First-principles data

monoclinic Pr2Nd3PuN6 (C2/m) by DFT-r2SCAN => volume 16.9 Å³/atom
monoclinic AgNiTc2O8 (C2/m) by r2SCAN+U => volume 14.5 Å³/atom
monoclinic Ba2GaSbO (P21/m), electron carriers by HSE06 + SOC => highest power factor over relaxation time (300 K) 7.3 ×10¹⁰ W/(m K² s), highest power factor over relaxation time (600 K) 22 ×10¹⁰ W/(m K² s), highest power factor over relaxation time (900 K) 33 ×10¹⁰ W/(m K² s)
orthorhombic W3Ru3Pt2 (Pmmm) by DFT-r2SCAN => volume 14.7 Å³/atom
RbLaMo2O8 (P4/nnc) by DFT-HSE06 => electronic permittivity 3.32, refractive index 1.82, birefringence 0.010, reflectance below the gap 0.085, electronic polarisability 20.5 Å³ per formula unit
cubic CsPbCl3 (Pm-3m) by DFT-PBE => calculated least direct gap 2.22 eV
orthorhombic PbMg4Se5 (Imm2) by DFT-PBEsol => mean electron mass 0.67 m_e
MgAl2Ti3O10 (P-1) by DFT-HSE06 => calculated least direct gap 4.51 eV
orthorhombic Sr2AgSi3 (Fddd) by DFT-r2SCAN => plasma frequency 1.15 eV, rms Fermi velocity 2.57 ×10⁵ m/s, resistivity times mean free path 102 ×10⁻¹⁶ Ω m², lowest plasma frequency 0.78 eV, highest plasma frequency 1.32 eV, resistivity times mean free path along best axis 79.6 ×10⁻¹⁶ Ω m²
tetragonal Cu2GaAlTe4 (I-4), substitutional nitrogen impurity at the tellurium site, optimal growth conditions for forming the defect by r2SCAN+rVV10 with HSE06 band edges => formation energy with Fermi level at valence band top (charge 0) 3.64 eV, formation energy with Fermi level at valence band top (charge -1) 3.68 eV
triclinic Au8In2Bi (P-1) by DFT-r2SCAN => shear modulus 16.1 GPa, Young's modulus 45.4 GPa, Poisson ratio 0.41, density 14.9 g/cm³, hydrostatic bulk modulus 73.7 GPa, universal anisotropy index 1.2
tetragonal Sr2MgMoO6, substitutional lithium impurity at the strontium site, optimal growth conditions for forming the defect by r2SCAN with HSE06 band edges (remark: further charges may be stable) => formation energy with Fermi level at valence band top (charge +1) 1.72 eV, formation energy with Fermi level at valence band top (charge -1) 3.44 eV